First-principles data

According to r²SCAN, the (100) face of MnPtCu2 intermetallic (I4/mmm, tetragonal) (film thickness 5.5 Å) has a work function of 4.50 eV. At the r²SCAN level, the (211) face of tantalum zinc boride (Ta4ZnB) (P4/mcc, tetragonal) shows a work function of 4.48 eV. According to HSE06, the (100) face of VZnGa2 intermetallic (I-4m2, tetragonal) (film thickness 7.3 Å) (remark: doubtful: the cells may be in different spin or electronic states, so their differences needn't come from the stated change) has a work function of 4.25 eV. At the HSE06 level, the (101) face of AgCu4Zn5 intermetallic (P4/mmm, tetragonal) (film thickness 11.2 Å) shows a work function of 4.30 eV.